compound & space group & method & remark & result \\
\hline
orthorhombic VAg$_4$Cd & Cmc2$_1$, No. 36 & GGA-PBE & - & unit cell volume (Z = 4) 446.6 Å³ \\
rhombohedral Al$_3$O$_3$N & R$\bar{3}$m, No. 166 & r²SCAN & - & unit cell volume (hexagonal axes, 42 atoms) 381.4 Å³ \\
trigonal FrCm(SO$_4$)$_2$ & P$\bar{3}$, No. 147 & r²SCAN & - & unit cell volume (12 atoms) 227.4 Å³ \\
trigonal HfSn$_2$S$_6$ & P$\bar{3}$1m, No. 162 & HSE06+D3 & - & unit cell volume (9 atoms) 197.2 Å³ \\
ScZrN & P3m1 & r²SCAN & - & unit cell volume (Z = 24) 1107 Å³ \\
CuAgAs2N4 & I-4 & SOGGA & - & unit cell volume (16 atoms) 189.0 Å³; volume per atom 11.82 Å³ \\
monoclinic Sn$_3$Ge$_5$Se$_7$Te & Pm, No. 6 & LDA & - & unit cell volume 382.0 Å³; number of formula units Z 1 \\
cubic ZrPdAuPb & F$\bar{4}$3m, No. 216 & SCAN & - & unit cell volume 312.1 Å³; number of atoms in the cell 16 \\
orthorhombic La$_2$AlSi$_2$ & Immm, No. 71 & LDA & - & unit cell volume 224.7 Å³; number of formula units Z 2 \\
rhombohedral TaAl$_5$ & R$\bar{3}$c, No. 167 & PET-OMat-S (machine-learned potential) & - & unit cell volume (hexagonal axes, 36 atoms) 589.7 Å³; volume per atom 16.38 Å³ \\
monoclinic MgAgInSe$_3$ & Cm, No. 8 & HSE & - & unit cell volume 332.0 Å³; number of atoms in the cell 12 \\
tetragonal Ta$_2$Pb & I4/mmm, No. 139 & GGA-PBEsol & - & unit cell volume (6 atoms) 116.6 Å³; volume per atom 19.44 Å³ \\
trigonal Zn$_2$SSe & P3m1, No. 156 & LDA & - & unit cell volume (4 atoms) 80.07 Å³; volume per atom 20.02 Å³ \\
orthorhombic K$_4$Au$_4$Se$_2$TeS & Imm2, No. 44 & GGA-PBEsol & - & unit cell volume 715.6 Å³; number of formula units Z 2 \\
BiTe & R-3m & MACE-MPA-0 (machine-learned potential) & doubtful: it relaxed to a cell whose proportions differ from the given one's by over 8% & unit cell volume (hexagonal axes, 6 atoms) 205.9 Å³ \\
triclinic Na$_4$TeO$_5$ & P$\bar{1}$, No. 2 & r²SCAN & - & unit cell volume 242.6 Å³; number of formula units Z 2 \\